formula, symmetry, case, functional, remark, result
Cu3Co4O12, Im-3, -, r²SCAN+U, -, Fermi-level DOS projected onto Cu 3d orbitals (per eV per Cu atom) 0.15; Fermi-level DOS projected onto Co 3d orbitals (per eV per Co atom) 0.84; Fermi-level DOS projected onto O 2p orbitals (per eV per O atom) 0.57
Zr2Ru3Sb2, #160, temperature: 600 K, r2SCAN meta-GGA, -, median mean free path of heat-carrying phonons 16 nm; median phonon group velocity (heat-carrying modes) 2.7 km/s; thermal-conductivity-weighted median phonon lifetime 6.0 ps
La9In2Ga, #123, -, r2SCAN meta-GGA, -, crystallographic density D_x 6.73 g cm⁻³
CsAgMnTe3, #11, -, r²SCAN+rVV10, -, net magnetization 0.19 T; electron spin polarisation at ε_F 76 %
La3RhGa3Ge2, P-62m, -, r2SCAN meta-GGA, -, bare intraband plasma frequency ħω_p 2.67 eV; lowest of the three principal unscreened plasma energies 2.26 eV; lowest plasmon excitation energy 13.83 eV; α_s (opaque sample) 47 %; daylight transmittance of a 10 nm film 18 %; hyperbolic bandwidth 0.00 eV
HfZrPd, #123, -, r2SCAN meta-GGA, -, ρ × λ (worst axis) 17.1 ×10⁻¹⁶ Ω m²
La2ZnTiO6, P21/c, "Li on Zn's site, in the growth that favours it most", r²SCAN with HSE06 band edges, -, defect formation energy of the +1 charge state for E_F at the valence band edge 0.87 eV; defect formation energy of the -1 charge state for E_F at the valence band edge 1.67 eV
Sb28Te20Se52 glass (at.%), -, -, r²SCAN+rVV10, a learned potential made the glass; its conductivities tend to be high, "Cahill-Pohl lower limit to the thermal conductivity at room temperature 0.26 W m-1 K-1; κ_min (Cahill-Pohl, high-T limit) 0.26 W m-1 K-1; longitudinal sound speed c_L 2.24 km/s; transverse sound speed c_T 1.20 km/s"